Calculated properties

compound, space group, functional, result
Co2NI, "P-4m2, No. 115", PBE, unit cell volume 66.13 Å³; number of atoms in the cell 4; volume per atom 16.53 Å³
ordered CuTe0.5Se0.5, "P-4m2, No. 115", r²SCAN, unit cell volume (4 atoms) 89.44 Å³
KCe2N3, P63/mmc, r²SCAN, unit cell volume (Z = 2) 210.8 Å³; volume per atom 17.57 Å³
Bi2Mg2Sr, "P-3m1, No. 164", PBEsol, unit cell volume 156.9 Å³; number of formula units Z 1
AuAsP2Se7, "C2, No. 5", SevenNet-l3i5+D3(BJ) (machine-learned potential), unit cell volume (Z = 2) 543.8 Å³
GeSiCSn, "P-4m2, No. 115", PET-OMat-S (machine-learned potential), unit cell volume (8 atoms) 148.9 Å³; volume per atom 18.61 Å³
Sn5Ca3GeP6, "Cm, No. 8", r2SCAN+rVV10, unit cell volume 710.9 Å³; number of atoms in the cell 30
TaBaO3, "Pm-3m, No. 221", SevenNet-l3i5 (machine-learned potential), unit cell volume (Z = 1) 70.47 Å³
AlB2-type HfB2, P6/mmm, PBEsol, unit cell volume 29.19 Å³; number of atoms in the cell 3
SnCuAg2, "Pmn21, No. 31", PBEsol, unit cell volume 134.2 Å³; number of atoms in the cell 8; volume per atom 16.78 Å³
barium aluminate, "Ama2, No. 40", r²SCAN, unit cell volume 415.5 Å³; number of atoms in the cell 28
HgCd2S3, "P63mc, No. 186", r²SCAN, unit cell volume 307.4 Å³; number of atoms in the cell 12